| Crystal | Symmetry | Method | Result |
|---|---|---|---|
| YMgNi | Cmcm, No. 63 | DFT-r2SCAN | unit-cell volume (Z = 4) 254.8 Å³ |
| ordered ZrSi₀.₅Ge₀.₅O₄ | I-4m2, No. 119 | SevenNet-l3i5+D3(BJ) (machine-learned potential) | unit cell volume 278.1 Å³; number of atoms in the cell 24 |
| RbTlS₂ | I4/mcm, No. 140 | r2SCAN+rVV10 | unit cell volume 439.5 Å³; number of atoms in the cell 16 |
| HfTiO4 | Pmmm | DFT-PBE | conventional cell volume (12 atoms) 140.9 Å³ |
| Li6S2HBr | C2 | PET-OMat-S+D3(BJ) (machine-learned potential) | unit-cell volume 326.9 Å³; number of formula units Z 2 |
| LaBiO₂Se | P2₁/m, No. 11 | MACE-MPA-0 (machine-learned potential) | cell volume V 214.5 Å³; number of formula units Z 2; volume per atom 21.45 Å³ |
| LiGaTeS | Cc, No. 9 | DFT-r2SCAN | volume of the conventional unit cell 394.4 Å³; number of formula units Z 4; volume per atom 24.65 Å³ |
| TiVCN | P4/mmm, No. 123 | DFT-r2SCAN | unit cell volume (4 atoms) 37.06 Å³ |
| Sc2TaB6 | P6/mmm | r2SCAN+rVV10 | volume of the conventional unit cell 85.59 Å³; number of atoms in the cell 9; volume per atom 9.510 Å³ |
| Fr2Na6Te3Se | Fmm2 | DFT-r2SCAN | unit cell volume 1840 Å³; number of atoms in the cell 48 |
| austenitic Ni₂MnGa | - | vdW-DF3-opt2 | conventional cell volume 190.9 Å³; number of formula units Z 4 |
| Ba₃As₂O₂Se₆ | P-3m1, No. 164 | DFT-HSE06 | unit cell volume 381.4 Å³; number of formula units Z 1 |
| BaAgCuSiSe₄ | I-4, No. 82 | DFT-r2SCAN | cell volume V (16 atoms) 401.3 Å³; volume per atom 25.08 Å³ |
| TiO₂(B) | C2/m, No. 12 | DFT-PBEsol | volume of the unit cell (Z = 8) 284.3 Å³ |
| orthorhombic perovskite CdTiO₃ | Pnma, No. 62 | DFT-r2SCAN | cell volume (20 atoms) 221.2 Å³ |
| KPb₂Cl₅ | I4/mcm, No. 140 | r2SCAN+rVV10 | unit cell volume 856.6 Å³; number of formula units Z 4 |
| Ag₂HgPbTe₄ | I-42m, No. 121 | DFT-HSE06 | unit cell volume 557.3 Å³; number of formula units Z 2 |
| TiNb₂O₆ | C2, No. 5 | r2SCAN+U | cell volume (54 atoms) 609.1 Å³ |
| CaTi₅Ag | P2₁/m, No. 11 | DFT-r2SCAN | unit cell volume 563.6 Å³; number of formula units Z 4 |
| Ti₆N₆TeS₂ | P-31m, No. 162 | AM05 | unit cell volume 190.6 Å³; number of atoms in the cell 15 |
| Pd₄CuIn | C2/m, No. 12 | DFT-PBEsol | volume of the unit cell 178.2 Å³; number of atoms in the cell 12; volume per atom 14.85 Å³ |
| CsSnCl₃ | R3c, No. 161 | DFT-r2SCAN | unit cell volume (hexagonal axes) 1061 Å³; number of formula units Z 6 |
| SnSiO₄ | F-43m, No. 216 | DFT-PBEsol | unit-cell volume 537.8 Å³; number of formula units Z 4 |
| In₂AlP₂As | P3m1, No. 156 | GFN1-xTB (tight binding) | unit-cell volume 297.1 Å³; number of atoms in the cell 12 |
| InAlP₂ | I-42d, No. 122 | MS2 | volume of the unit cell 365.1 Å³; number of formula units Z 4; volume per atom 22.82 Å³ |
| SiP | R-3c, No. 167 | r2SCAN+rVV10 | unit cell volume (hexagonal axes, Z = 84) 3587 Å³ |
| PtAg8 | I4/mmm | EAM (force field) | cell volume V (18 atoms) 297.9 Å³; volume per atom 16.55 Å³ |
| YAlGeO₅ | Pbam, No. 55 | DFT-r2SCAN | unit-cell volume (32 atoms) 338.6 Å³; volume per atom 10.58 Å³ |
| CdAg3 | I4/mmm | PW91 | unit cell volume 145.9 Å³; number of atoms in the cell 8 |
| OsAsP | P2/m, No. 10 | DFT-r2SCAN | volume of the unit cell 95.58 Å³; number of atoms in the cell 6; volume per atom 15.93 Å³ |
| YAu₆Al | C2/m, No. 12 | DFT-r2SCAN | volume of the conventional unit cell (Z = 2) 292.8 Å³; volume per atom 18.30 Å³ |
| Mo₄Co₃Ir | Pmm2, No. 25 | DFT-PBEsol | conventional cell volume 104.6 Å³; number of formula units Z 1 |